DFT results

We ran r²SCAN+rVV10 on MgSi2As2Br2 in R-3m and found that its net moment is 0.00 μB per atom.
When orthorhombic MnRhCu14 in Amm2 is calculated with DFT (r2SCAN), the net moment is 0.00 μB per atom.
We ran OFR2 on half-Heusler NbFeSb and found that its net moment is 0.00 μB per atom.
We ran DFT (r2SCAN) on orthorhombic Hg2Cd in Pnnm and found that its net moment is 0.00 μB per atom.
When monoclinic GaCrMoTe4 in Cm is calculated with r²SCAN+rVV10 (remark: the magnetic order is undecided), the net moment is 0.43 μB per atom.
We ran r²SCAN+rVV10 on monoclinic Tl5AmS4 in C2/m and found that its net moment is 0.60 μB per atom.
When trigonal Ca2MgTe3 in P-3m1 is calculated with r²SCAN+rVV10, the net moment is 0.00 μB per atom.
When tetragonal TiTaCd2 in P4/mmm is calculated with HISS, the net moment is 0.27 μB per atom.
When BaIrO4 in P-1 is calculated with DFT (r2SCAN), the net moment is 0.00 μB per atom.
When tetragonal Gd2Be2GeO7 in P-421m is calculated with DFT (r2SCAN), the net moment is 0.00 μB per atom.
We ran DFT (r2SCAN) on In2Cr2TiS6 in C2/m and found that its net moment is 0.00 μB per atom.
When tetragonal Ti5FePd14 in P4/m is calculated with DFT (r2SCAN), the net moment is 0.06 μB per atom.